Computed values

| Compound | Symmetry | Functional | Entropy of lattice vibrations at 50 K [J/(mol K)] | Entropy of lattice vibrations at 100 K [J/(mol K)] | Entropy of lattice vibrations at 200 K [J/(mol K)] | Entropy of lattice vibrations at 298 K [J/(mol K)] | Entropy of lattice vibrations at 600 K [J/(mol K)] | Entropy of lattice vibrations at 1000 K [J/(mol K)] |
|---|---|---|---|---|---|---|---|---|
| SrGaAsO | P6_3mc | DFT-r2SCAN | 12.4 | 39.6 | 86.4 | 120.4 | 185.6 | 235.6 |
| ZrTaC2 | R-3m | DFT-r2SCAN | 4.4 | 18.8 | 48.8 | 75.2 | 134.4 | 182.4 |
| GdAg2In | Fm-3m | DFT-r2SCAN | 38.4 | 89.6 | 153.2 | 191.6 | 260.8 | 311.6 |
| BaZn3(BO3)2F2 | P-3 | DFT-r2SCAN | 24 | 84 | 199 | 290 | 487 | 651 |
| La3UO6Cl3 | P6_3/m | DFT-r2SCAN | 35 | 112 | 251 | 356 | 564 | 725 |
| Sr2TmRuO6 | P21/c | DFT-r2SCAN | 17 | 65 | 158 | 232 | 387 | 510 |
| BaCaTi2O6 | Amm2 | DFT-r2SCAN | 11 | 49 | 133 | 204 | 356 | 478 |
| CsSmCdSe3 | Cmcm | r²SCAN+rVV10 | 51.0 | 119.4 | 210.6 | 267.6 | 370.8 | 447.0 |